Computed values

When a Fm-3m NaI(100)/F-43m YPtSb(110) stack is calculated with r2SCAN+rVV10, the separation work is 0.470 J m-2, the minimum atom–atom distance between film and substrate is 3.15 angstrom and the interfacial dipole shift is -0.319 eV.

When an Imm2 Cu2SnTe3(010)/C2/m NbSb2(20-1) stack, fit 4 is calculated with r2SCAN+rVV10, the separation work is 0.601 J m-2, the minimum atom–atom distance between film and substrate is 2.57 angstrom and the ΔΦ (Cu2SnTe3 relative to NbSb2) is -0.319 eV.

When P-421c Pd4Se(100) on Imm2 Cu2GeTe3(010) is calculated with r2SCAN+rVV10, the separation work is 1.79 J m-2, the minimum atom–atom distance between film and substrate is 2.51 angstrom and the ΔΦ (Pd4Se relative to Cu2GeTe3) is 0.33 eV.

When a P21/c As2Se3(010)/Fm-3m K2Pt(110) stack is calculated with r2SCAN+rVV10, the separation work is 1.13 J m-2, the minimum atom–atom distance between film and substrate is 2.30 angstrom and the interfacial dipole shift is 2.31 eV.

When a P6/mmm NbAu2(10-10)/P6/mmm BaAg5(10-10) stack is calculated with r2SCAN+rVV10, the separation work is 2.66 J m-2, the minimum atom–atom distance between film and substrate is 2.76 angstrom and the ΔΦ (NbAu2 relative to BaAg5) is -0.15 eV.

When I4/mmm Mn2Au(110) on P63mc CuI(10-10) is calculated with r2SCAN+rVV10 (remark: this method failed a lab check: work of separation), the separation work is 0.945 J m-2.

We ran r2SCAN+rVV10 on Sn(100) on NaCl(110) (rock salt structure) (remark: this method failed a lab check: a work of adhesion's change between two substrates) and found that its ideal work of separation (W_sep) is 0.31 J m-2, its adhesion work (no more than twice the surface energy of the metal) is 0.31 J m-2 and its wetting angle is 118 degrees.

We ran r2SCAN+rVV10 on the Ir(001)/ZnO(10−10) (wurtzite type) interface (remark: this method failed a lab check: a work of adhesion's change between two substrates) and found that its ideal work of separation (W_sep) is 2.28 J m-2, its adhesion work (no more than twice the surface energy of the metal) is 2.28 J m-2 and its wetting angle is 111 degrees.

When a P4/mmm NbRu(110)/Imm2 Cu2GeTe3(010) stack is calculated with r2SCAN+rVV10, the separation work is 2.38 J m-2, the minimum atom–atom distance between film and substrate is 2.59 angstrom and the ΔΦ (NbRu relative to Cu2GeTe3) is -0.186 eV.

When F-43m AlP(110) on Fd-3m Ge(110) is calculated with r2SCAN+rVV10, the separation work is 2.22 J m-2, the minimum atom–atom distance between film and substrate is 2.39 angstrom and the interfacial dipole shift is -0.208 eV.

When a P3121 Te(10-10)/I4/mcm CsN3(112) stack is calculated with r2SCAN+rVV10, the separation work is 0.270 J m-2, the minimum atom–atom distance between film and substrate is 3.01 angstrom and the interfacial dipole shift is 0.801 eV.

We ran r2SCAN+rVV10 on a Pm-3m LaAlO3(110)/Cc Cu2GeSe3(010) stack and found that its separation work is 1.31 J m-2, its minimum atom–atom distance between film and substrate is 1.85 angstrom and its interfacial dipole shift is -1.91 eV.

We ran r2SCAN+rVV10 on R-3 MnTiO3(0001) on Fm-3m CsH(111) and found that its separation work is 0.66 J m-2, its minimum atom–atom distance between film and substrate is 1.74 angstrom and its interfacial dipole shift is 1.45 eV.

When the CuZn(110)/TiSi(210) (FeB type) interface is calculated with r2SCAN+rVV10, the ideal work of separation (W_sep) is 2.82 J m-2, the adhesion work (no more than twice the surface energy of the metal) is 2.82 J m-2, the wetting angle is 42 degrees and the interfacial distance is 1.74 angstrom.

When a P63/mmc SrAgP(10-12)/R-3m NaN3(01-12) stack is calculated with r2SCAN+rVV10, the separation work is 0.514 J m-2, the minimum atom–atom distance between film and substrate is 2.61 angstrom and the interfacial dipole shift is 0.713 eV.

We ran r2SCAN+rVV10 on an I-42d CuGaS2(101)/P-4m2 AlInP2(100) [zincblende (110)] stack and found that its separation work is 1.13 J m-2, its minimum atom–atom distance between film and substrate is 2.17 angstrom and its interfacial dipole shift is -0.02 eV.

We ran r2SCAN+rVV10 on a P63/mmc AuSn(10-11)/Pnma HfSi(001) stack and found that its separation work is 2.27 J m-2, its minimum atom–atom distance between film and substrate is 2.40 angstrom and its ΔΦ (AuSn relative to HfSi) is 0.86 eV.

We ran r2SCAN+rVV10 on R-3m KSmS2(10-14) on I-42d CuBSe2(110) and found that its separation work is 0.41 J m-2, its minimum atom–atom distance between film and substrate is 1.82 angstrom and its interfacial dipole shift is -1.23 eV.

We ran r2SCAN+rVV10 on an I4/mmm Ba2ZrS4(001)/Pbam Pb3O4(100) stack and found that its separation work is 0.41 J m-2, its minimum atom–atom distance between film and substrate is 1.71 angstrom and its interfacial dipole shift is -1.58 eV.

When a Fm-3m LaBi(100)/C2/m TiO(20-1) stack is calculated with r2SCAN+rVV10, the separation work is 1.05 J m-2, the minimum atom–atom distance between film and substrate is 2.56 angstrom and the ΔΦ (LaBi relative to TiO) is 0.99 eV.

We ran r2SCAN+rVV10 on P63/mcm Ta5N6(0001) on Im-3m W(110), fit 2 and found that its separation work is 2.98 J m-2, its minimum atom–atom distance between film and substrate is 2.71 angstrom and its ΔΦ (Ta5N6 relative to W) is -1.03 eV.

When Pna21 ZnGeN2(010) on P-31m BaSb2O6(10-12) is calculated with r2SCAN+rVV10, the separation work is 1.59 J m-2, the minimum atom–atom distance between film and substrate is 1.82 angstrom and the interfacial dipole shift is 0.65 eV.

When a Pm-3m ZrIr3(110)/Fm-3m Li3Sb(110) stack is calculated with r2SCAN+rVV10 (remark: this method failed a lab check: work of separation), the separation work is 2.61 J m-2.

We ran r2SCAN+rVV10 on Fd-3m Ca2Nb2O7(110) on Pbcn MgTe2O5(001) and found that its separation work is 0.589 J m-2, its minimum atom–atom distance between film and substrate is 2.00 angstrom and its interfacial dipole shift is 0.257 eV.